1. ZrTiGe2O8 in I-4, +2.4% biaxial strain in the (001) plane, other dimensions held: optB88-vdW hole mass (harmonic mean over directions) 1.028 m_e
2. SrCdBiH in P4/nmm: r²SCAN hole mass (harmonic mean over directions) 0.304 m_e, median energy of the optical transitions 3.137 eV
3. BeZnS2 in Pmn21: HSE12s (remark: doubtful) hole mass (harmonic mean over directions) 0.540 m_e
4. BiCsCl₆ in R3̄m, no. 166: r²SCAN (remark: doubtful) hole mass (harmonic mean over directions) 1.807 m_e
5. PbBe₃S₄ in P4̄3m, no. 215: PBEsol+D3(BJ) hole mass (harmonic mean over directions) 0.541 m_e
6. Ca2GaSbO6 in C2/m: HLE17 (remark: doubtful) hole mass (harmonic mean over directions) 1.966 m_e
7. Co₄P₄Te₃Se in Pc, no. 7: HSEsol hole mass (harmonic mean over directions) 0.388 m_e, energy of mixing from CoPSe and CoPTe in the Pbca structure 19.86 meV/atom
8. PtSn₃S₈ in P3̄m1, no. 164: rev-vdW-DF2 hole mass (harmonic mean over directions) 2.093 m_e
9. ZrOHI in R-3m: TASK hole mass (harmonic mean over directions) 0.538 m_e
10. LaYAu2O4 in P-3m1, 1 + 1 superlattice: r²SCAN (remark: doubtful) hole mass (harmonic mean over directions) 1.314 m_e
11. Li2Ba2PAs in P-6m2: r²SCAN hole mass (harmonic mean over directions) 0.381 m_e
12. BaSr₄Te₅ in I4/mmm, no. 139: rSCAN hole mass (harmonic mean over directions) 0.385 m_e
13. PbIBr2 in C2/m: GLLB-SC (remark: doubtful) hole mass (harmonic mean over directions) 4.749 m_e
14. CdPb₃Se₄ in C2/m, no. 12: r²SCAN hole mass (harmonic mean over directions) 0.251 m_e
15. C₃H₁₂AlN in R3m, no. 160, under 3 GPa: rVV10 (remark: doubtful) hole mass (harmonic mean over directions) 2.220 m_e
16. ScTaO4 in I41/a: TASK (remark: doubtful) hole mass (harmonic mean over directions) 1.901 m_e